Simulation summary

Q: What does WC give for AlGe2InSr in P3m1, no. 156?
A: The electronic density of states near the Fermi level (within about 0.2 eV) is 0.129 states/eV per atom.

Q: What does r²SCAN+rVV10 give for AlLa3O6 in Cmc21, no. 36?
A: The compression modulus is 130 GPa.

Task: estimate the r²SCAN result for CoNbRh in Cmcm, no. 63.
Answer: elastic modulus c11 303 GPa, elastic modulus c12 165 GPa, elastic modulus c13 183 GPa, elastic modulus c22 297 GPa, elastic modulus c23 161 GPa and elastic modulus c33 271 GPa

Task: estimate the HSE06 with r²SCAN's spin-orbit shift result for monolayer MgI2 stacked on monolayer MoSTe.
Answer: computed bandgap of MoSTe 1.49 eV and computed bandgap of MgI2 4.25 eV

Task: estimate the DD-RSH-CAM result for ilmenite-type ZnSiO3 in R-3.
Answer: computed widest gap in the density of states around EF 7.902 eV and computed occupied-unoccupied gap 7.902 eV

Q: What does r²SCAN+rVV10 give for the (100) surface plane of MnReSe16W6 in Amm2, no. 38?
A: The surface energy σ is 0.19 J/m².

Task: estimate the r²SCAN+U result for NbO8V3 in Cm, no. 8.
Answer: pressure derivative of the band gap -13.5 meV/GPa, computed ∂Eg/∂(ln V) 2.25 eV, computed logarithmic volume derivative of the minimum direct bandgap 1.87 eV, fractional change in magnetic moment per fractional change in volume 0.31 and bulk modulus (K) 166 GPa

Q: What does r²SCAN with spin–orbit coupling give for holes in magnesium nitride in Ia-3, no. 206?
A: The (S²σ/τ)_max at T = 300 K is 21 ×10¹⁰ W/(m K² s), the (S²σ/τ)_max at T = 600 K is 28 ×10¹⁰ W/(m K² s) and the (S²σ/τ)_max at T = 900 K is 31 ×10¹⁰ W/(m K² s).

Q: What does r²SCAN give for LaMgNi2Zn2 in P-3m1, no. 164?
A: The free-carrier plasma energy without interband screening is 4.20 eV, the minimum principal-axis bare plasma energy ħω_p,min is 3.16 eV, the lowest plasmon frequency is 12.48 eV, the plasmonic figure of merit −ε′/ε″ at 633 nm is 0.56, the solar absorptance of an opaque sample is 35 % and the VLT (10 nm film) is 29 %.

Task: estimate the PET-MAD-S 1.6 (machine-learned potential) result for CaSn2S3 in P-3m1.
Answer: minimum optical phonon frequency ω_min at the Γ point (imaginary modes negative) 28.09 cm-1

Task: estimate the r²SCAN result for Au2InPt in I-4m2, no. 119.
Answer: formation energy from the elements -0.22 eV atom⁻¹

Q: What does HSE06 give for holes in ClMoO4Tm in C2/m, no. 12?
A: The thermopower at 900 K for a doping level of 1e+18 cm⁻³ is 764 μV/K, the thermopower at 900 K for a doping level of 1e+19 cm⁻³ is 565 μV/K, the thermopower at 900 K for a doping level of 1e+20 cm⁻³ is 366 μV/K and the thermopower at 900 K for a doping level of 1e+21 cm⁻³ is 159 μV/K.

Task: estimate the r²SCAN result for Fe2Ni9Au in P4/mmm.
Answer: saturation magnetization 1.07 T and Fermi-level spin polarization -56 %

Task: estimate the r²SCAN+rVV10 result for Na2Te3U in C2/m, no. 12.
Answer: U atomic magnetic moment μ(U) 2.23 μB

Task: estimate the r²SCAN result for MgAg7Zn4 in P-1.
Answer: bulk resistivity times mean free path along the axis where the product is largest 14.0 ×10⁻¹⁶ Ω m²

Task: estimate the r²SCAN result for Be5Pd in F-43m, no. 216.
Answer: phonon contribution to the Helmholtz free energy (T = 50 K) 83 meV/atom, phonon contribution to the Helmholtz free energy (T = 100 K) 82 meV/atom, phonon contribution to the Helmholtz free energy (T = 200 K) 78 meV/atom, phonon contribution to the Helmholtz free energy (T = 298 K) 67 meV/atom, phonon contribution to the Helmholtz free energy (T = 600 K) 1 meV/atom and phonon contribution to the Helmholtz free energy (T = 1000 K) -140 meV/atom

Q: What does r²SCAN give for CoLaY3 in Pm-3m, no. 221?
A: The number of electrons in occupied 3d states per Co atom is 8.0 and the cobalt 3d band centre (filled states only, Fermi level at zero) is -1.91 eV.

Q: What does HSE06 give for BiInO8Ta2 in P-1, no. 2 (remark: doubtful: the cell and its end members may not have kept one structure)?
A: The mixing enthalpy with respect to P-1 BiTaO4 and P-1 InTaO4 is 9.396 meV/atom.

Q: What does r²SCAN give for F12MgRb2V3 in C2/m, no. 12?
A: The molecular-field ordering temperature is 161 K, the Curie-Weiss temperature θCW is 142 K, the magnon bandwidth is 70 meV, the spin stiffness D is 26 meV Å² and the exchange stiffness is 0.26 pJ/m.

Task: estimate the HSE06 with spin–orbit coupling result for electrons in Bi2MgSnO6 in R3.
Answer: thermopower at 600 K for a doping level of 1e+18 cm⁻³ -658 μV/K, thermopower at 600 K for a doping level of 1e+19 cm⁻³ -460 μV/K, thermopower at 600 K for a doping level of 1e+20 cm⁻³ -267 μV/K and thermopower at 600 K for a doping level of 1e+21 cm⁻³ -97 μV/K

Task: estimate the r²SCAN result for Ba2Ca3Pt2 in C2/m, no. 12.
Answer: atomic volume 34.2 Å^3/atom

Task: estimate the r²SCAN with spin–orbit coupling result for holes in Sb2Sn2Te5 in P-3m1, no. 164 (remark: The undoped crystal's own electrons and holes change the coefficient by 10 μV/K or more up to 10¹⁹ per cm³ at 300 K, up to 10²⁰ at 600 K and up to 10²⁰ at 900 K, and the second set's often at heavier doping and lower temperature too. Those values hang on the overlap, and on giving electrons and holes the same relaxation time. r2SCAN can close a real gap).
Answer: thermopower at 300 K for a doping level of 1e+18 cm⁻³ 78 μV/K, thermopower at 300 K for a doping level of 1e+19 cm⁻³ 89 μV/K and thermopower at 300 K for a doping level of 1e+20 cm⁻³ 74 μV/K

Q: What does PBEsol give for InKTe in Cmcm, no. 63?
A: The atomic volume is 35.6 Å^3/atom.

Q: What does evGW@r²SCAN give for O11Sc2Si4 in P-1, no. 2 (uniaxial ε_[100] = +1.6%, ε⊥ = 0)?
A: The computed minimum direct band gap is 8.301 eV.

Task: estimate the r²SCAN+rVV10 result for non-crystalline Al0.68Mg0.32OxNy (N/(N+O) = 0.17) (remark: a learned potential made the glass).
Answer: glass-limit thermal conductivity at 300 K from Cahill's formula 1.4 W m-1 K-1, high-temperature k_min from the Cahill model 1.8 W m-1 K-1, longitudinal speed of sound 7.90 km s⁻¹ and shear wave velocity 4.38 km s⁻¹

Q: What does r²SCAN give for NiAs-type IrSn (at 300 kelvin) (remark: metallic, and in good metals electrons carry most of the heat; the lattice part leaves out scattering by electrons, so may be too high)?
A: The electronic thermal conductivity κe at 300 K estimated using the Wiedemann-Franz law is 75 W m-1 K-1, the κL is 6.9 W m-1 K-1, the κL (isotopically pure) is 7.0 W m-1 K-1, the κ_lat (grain size 100 nm) is 5.0 W m-1 K-1, the lattice component of thermal diffusivity is 3.4 mm²/s, the constant-volume volumetric heat capacity ρc_v is 2.06 MJ/(m³ K) and the anharmonic linewidth/frequency (heat-capacity-weighted, %) is 1.5.

Task: estimate the r²SCAN result for GaPtSn in F-43m, no. 216.
Answer: density of states at the Fermi level with spin-orbit coupling 0.29 per eV per atom

Q: What does r²SCAN give for Mg2N2Sr in P-3m1, no. 164 (ε_[1-100] = -0.75%, uniaxial)?
A: The average lateral strain is 0.162 %.

Task: estimate the B1WC result for KScTe2 in R3m, no. 160.
Answer: computed E_gap 1.85 eV

Q: What does r²SCAN give for Cd3Y in Fm-3m, no. 225?
A: The compression modulus is 66 GPa.

Task: estimate the r²SCAN result for ZnSnO3 in Pnma.
Answer: ω_max(Γ) of the simulation cell 706.1 cm-1

Q: What does r²SCAN give for InTa3 in P4/mmm, no. 123 (ε_[001] = +1.6%, uniaxial)?
A: The ρph(300 K) in the ab plane is 22.43 micro-ohm cm, the ρph(300 K) along c is 56.86 micro-ohm cm, the λ is 0.347 and the 300 K electron mean free path is 6.338 nm.